{"compound": "Cs₂NiRhS₄", "space_group": "P2/c, monoclinic", "system": "2/2 superlattice", "method": "PET-OMat-S (machine-learned potential)", "formation energy [eV/atom]": -0.56}
{"compound": "W₅Ge₃", "space_group": "I4/mcm, tetragonal", "method": "r²SCAN", "formation energy [eV/atom]": 0.23}
{"compound": "Ba₂TiS₄", "space_group": "P2₁/m, monoclinic", "method": "r²SCAN+rVV10", "formation energy [eV/atom]": -2.14}
{"compound": "Ni₂Ru", "space_group": "P2/m, monoclinic", "method": "PBEsol", "formation energy [eV/atom]": 0.12}
{"compound": "LiZr3", "space_group": "P63/mmc", "method": "r²SCAN+SOC", "formation energy [eV/atom]": 0.27}
{"compound": "Hf₂Mn₃Si₄", "space_group": "P2₁/c, monoclinic", "method": "r²SCAN", "formation energy [eV/atom]": -0.58}
{"compound": "KRb5Ag2Br4", "space_group": "C2/m", "method": "r²SCAN", "formation energy [eV/atom]": -1.31}
{"compound": "LiCrVO₄", "space_group": "Imma, orthorhombic", "method": "r²SCAN+U", "formation energy [eV/atom]": -2.44}